With r2SCAN, we obtain for tetragonal TaMoCo4Al2 (space group P4/mmm) (+1.5% biaxial strain in the (001) plane, other dimensions held) a density of states within about 0.2 eV of the Fermi level of 0.307 states/eV per atom, a spin polarisation near the Fermi level of 94.62 % and a largest spin moment on one atom of 1.266 μB. Calculations on Bi2MnTiO6 (space group R3) with r2SCAN+U (remark: without LO-TO splitting) yield a top optical phonon of 665 cm-1. With r2SCAN, we obtain for tetragonal LaRhAuSi2 (space group I-4m2) a mean interband ε2 from 800 to 2500 nm of 31. With HSE06, we obtain for tetragonal Ag3F4 (space group I4/mmm) a theoretical gap of one spin of 2.45 eV. With HSE06 + spin-orbit coupling, we obtain for rhombohedral MgSnTe2 (space group R-3m) a undoped conductivity over relaxation time (a, 300 K) of 1.7 ×10¹⁸ per Ω m s, a undoped conductivity over relaxation time (a, 600 K) of 4.0 ×10¹⁸ per Ω m s, a undoped conductivity over relaxation time (a, 900 K) of 7.1 ×10¹⁸ per Ω m s, a undoped conductivity over relaxation time (c, 300 K) of 2.2 ×10¹⁸ per Ω m s, a undoped conductivity over relaxation time (c, 600 K) of 4.9 ×10¹⁸ per Ω m s and a undoped conductivity over relaxation time (c, 900 K) of 8.7 ×10¹⁸ per Ω m s. With SevenNet-l3i5 (machine-learned potential), we obtain for trigonal Sr3Cu2Zn2As4 (space group P-3m1) (remark: without LO-TO splitting) a top optical phonon of 168 cm-1. Calculations on cubic MgCoIrSn (space group F-43m) (on the lattice of MgRuIrSn) with r2SCAN yield a bulk modulus of 129 GPa. With r2SCAN, we obtain for a (011)-oriented monoclinic BaUTiO6 surface (space group P21/c) (outermost layer O, subsurface O and Ba) a surface energy of 0.80 J/m2. Calculations on Pb5SeS4 (space group I4/mmm) with r2SCAN+rVV10 yield a band centre from the valence band top (filled shells, S 3p) of -2.77 eV. Calculations on a native O interstitial (O_i) in orthorhombic MgTa2O6 (space group Pbcn) with r2SCAN with HSE06 band edges yield a zero phonon line (electron capture at charge +1) of 4.21 eV, a relaxation energy (electron capture at charge +1) of 1.29 eV, a mean phonon energy (electron capture at charge +1) of 73 meV, a lower bound on the Huang Rhys factor (electron capture at charge +1) of 17.6, a classical barrier to nonradiative capture (electron capture at charge +1) of 1.65 eV and an emission peak if radiative (electron capture at charge +1) of 2.92 eV. Calculations on cubic MgYFe4 (space group F-43m) with PET-OMat-S (machine-learned potential) yield a longitudinal speed of sound in a polycrystal of 4.789 km/s, a transverse speed of sound in a polycrystal of 2.910 km/s and an elastic Debye temperature of 390.0 K. Calculations on tetragonal Mn2P (space group P4/nmm) with PBEsol (remark: not the ground state) yield a net moment of 1.26 μB/atom. Experiment gives BaAl2O4 (P63) a density of 3.99 g/cm³. Calculations on hexagonal BaAl2O4 (space group P6322) with r2SCAN yield an energy above hull of 0.0 meV/atom, a cohesive energy of 6.26 eV/atom and a density of 4.07 g/cm³. With MS0, we obtain for trigonal SnCd3STe3 (space group P3m1) (+1.6% biaxial strain in the (11-20) plane) a theoretical band gap of 0.00 eV. Calculations on trigonal K3RuCl2F6 (space group P-3m1) with r2SCAN yield an energy above hull of 33 meV/atom, a cohesive energy of 3.69 eV/atom and a density of 2.83 g/cm³. With r2SCAN, we obtain for Li2NpO4 (space group Imma) a volume of 11.9 Å³/atom.